Compound	Symmetry	System	Theory	Remark	Result
orthorhombic chromium vanadate	Cmcm	point defect v_Cr^{×}, Cr-rich	r²SCAN+U	-	formation energy 8.53 eV
non-crystalline Si3C (2.384 g/cm3)	-	-	r²SCAN+rVV10	a learned potential made the glass; this method failed its lab check; its conductivities tend to be low	Allen-Feldman thermal conductivity at 300 K 0.753 W/(m K); thermal diffusivity at 300 K 0.424 mm²/s
HfRhAl	P-62m	-	r²SCAN	-	elastic constant (C11) 240 GPa; elastic constant (C12) 124 GPa; elastic constant (C13) 153 GPa; elastic constant (C33) 176 GPa; elastic constant (C44) 86.3 GPa
PdAgAuIn	F-43m	-	r²SCAN	-	unscreened plasma energy of free electrons 8.29 eV; plasmonic quality −ε1/ε2 at 633 nm 4.9; sunlight absorbed by an opaque piece 22 %; daylight through a 10 nm film 60 %; mean interband ε2 from 800 to 2500 nm 7.3
Sc2CuGa2	P4/mbm	-	r²SCAN	-	mean Bader basin volume (Sc) 12.2 Å³; mean Bader basin volume (Cu) 20.1 Å³; mean Bader basin volume (Ga) 22.1 Å³
BaAg2	Cmmm	-	r²SCAN	-	density of states within about 0.4 eV of the Fermi level 0.423 states/eV per atom
LaMn4Am3O12	Pm	-	r²SCAN+U	-	sizes of spin moments (with spin-orbit coupling, Mn) 3.36 μB; sizes of spin moments (with spin-orbit coupling, Am) 5.19 μB; net spin moment (with spin-orbit coupling) 1.25 μB per formula unit
RbLaF4	Pnma	-	r²SCAN	-	vibrational free energy (50 K) 37 meV/atom; vibrational free energy (100 K) 34 meV/atom; vibrational free energy (200 K) 18 meV/atom; vibrational free energy (298 K) -8 meV/atom; vibrational free energy (600 K) -131 meV/atom; vibrational free energy (1000 K) -352 meV/atom
rhombohedral bismuth	-	+1.5% uniaxial strain along [11-20], other dimensions held	HSE	doubtful: the k-mesh, or the interpolation on it, may be too coarse	density of states within about 0.2 eV of the Fermi level 0.048 states/eV per atom
Na5Zr2F13	C2/m	-	r²SCAN	-	mean on site force constant (Na) 51 N/m; mean on site force constant (Zr) 497 N/m; mean on site force constant (F) 115 N/m
LaCu2O4	C2/c	(1 1 1)-oriented surface, outermost layer O, subsurface LaO, from the bulk band edges	r²SCAN	-	surface ionization energy 4.76 eV
AgCuGa2Te2Se2	C2	-	r²SCAN+rVV10	-	bulk over shear modulus 2.64; longitudinal sound speed 3.89 km/s; transverse sound speed 1.95 km/s; mean sound speed 2.19 km/s; Debye temperature 221 K; minimum lattice thermal conductivity 0.50 W/(m K)